According to r2SCAN+rVV10, NaLiPdP<sub>2</sub> (space group Cmcm, No. 63) has a net magnetic moment μ of 0.00 μ_B/atom.